DFT results

formula, symmetry, theory, remark, result
a-La0.59Ti0.28Al0.08Hf0.05Ox, -, r2SCAN+rVV10, a learned potential made the glass, density 5.70 g/cm³
orthorhombic PaFeAl2, "Cmcm, no. 63", r2SCAN, -, density 8.24 g/cm³; energy above competing phases 8 meV/atom; cohesive energy 4.89 eV/atom; states at Fermi level 0.78 per eV per atom
amorphous Hf60Y22Al18 oxynitride with 20% N, -, r2SCAN+rVV10, a learned potential made the glass, density 7.684 g/cm³; Young's modulus 144.269 GPa; mean coordination of the cations 5.794; mean bond length 2.127 Å; formation energy -3.233 eV/atom
tetragonal Ba3Sc2O6, "I4/mmm, no. 139", r2SCAN, -, density 5.38 g/cm³; energy above competing phases -11 meV/atom; cohesive energy 6.16 eV/atom
W6Re2PtC7, P-6m2, r2SCAN, -, density 16.63 g/cm³; energy above competing phases 60 meV/atom; cohesive energy 7.74 eV/atom; states at Fermi level 0.23 per eV per atom
trigonal Lu3MgZrN5, "P3m1, no. 156", r2SCAN, -, density 9.03 g/cm³; energy above competing phases 40 meV/atom; cohesive energy 6.28 eV/atom
monoclinic CuGaCrO4, "C2/c, no. 15", r2SCAN+U, -, density 5.79 g/cm³; energy above competing phases 30 meV/atom
amorphous Sn54Mg26Ga20 oxide, -, r2SCAN+rVV10, a learned potential made the glass, density 5.68 g/cm³